crystal; symmetry; system; experiment; functional; result
Ba7SrO8; P-6m2; -; -; PET-OMAD-S (machine-learned potential); "mean lattice thermal conductivity at 300 K 2.221 W/(m K); lattice thermal conductivity across the c axis at 300 K 1.962 W/(m K); lattice thermal conductivity along the c axis at 300 K 2.741 W/(m K); mean lattice thermal conductivity at 300 K with a single isotope of each element 2.224 W/(m K)"
cadmium telluride (CdTe); -; -; thermal conductivity 0.06 W/(cm K) (300 K); PET-OMat-S (machine-learned potential); "mean lattice thermal conductivity at 300 K 5.858 W/(m K); mean lattice thermal conductivity at 300 K with a single isotope of each element 5.963 W/(m K)"
BeCd3Se4; P-43m; -; -; GGA-PBEsol; "mean lattice thermal conductivity at 300 K 5.525 W/(m K); mean lattice thermal conductivity at 300 K with a single isotope of each element 5.695 W/(m K)"
In4PAs3; Pmm2; -; -; PET-OMat-S (machine-learned potential); "mean lattice thermal conductivity at 300 K 22.32 W/(m K); mean lattice thermal conductivity at 300 K with a single isotope of each element 22.36 W/(m K)"
GaO; Immm; -; -; PET-OMAD-S (machine-learned potential); "mean lattice thermal conductivity at 300 K 11.86 W/(m K); mean lattice thermal conductivity at 300 K with a single isotope of each element 11.94 W/(m K)"
Sn2Ge3; R-3m; -; -; PET-MAD-S 1.6 (machine-learned potential); "mean lattice thermal conductivity at 300 K 10.52 W/(m K); lattice thermal conductivity across the c axis at 300 K 12.46 W/(m K); lattice thermal conductivity along the c axis at 300 K 6.626 W/(m K); mean lattice thermal conductivity at 300 K with a single isotope of each element 11.20 W/(m K)"
B2AsP; P3m1; 1 + 1 superlattice; -; GGA-PBEsol; "mean lattice thermal conductivity at 300 K 345.0 W/(m K); lattice thermal conductivity across the c axis at 300 K 401.5 W/(m K); lattice thermal conductivity along the c axis at 300 K 231.9 W/(m K); mean lattice thermal conductivity at 300 K with a single isotope of each element 368.0 W/(m K)"
InAl2N3; P-3m1; at p = 6 GPa; -; PET-MAD-S 1.6 (machine-learned potential); "mean lattice thermal conductivity at 300 K 14.44 W/(m K); lattice thermal conductivity across the c axis at 300 K 14.84 W/(m K); lattice thermal conductivity along the c axis at 300 K 13.64 W/(m K); mean lattice thermal conductivity at 300 K with a single isotope of each element 14.46 W/(m K)"